Computed values

r²SCAN run on As2CuLa2MnO2 [#115] finished: net moment = 4.0 μB/formula unit